First-principles data

When the scandium hafnium nitride ScHf3N4 in Pm-3m (face: (1 1 1)) is calculated with r²SCAN, the surface energy of the lowest termination of (111) is 2.52 J/m² and the work function of the lowest termination of (111) is 1.65 eV.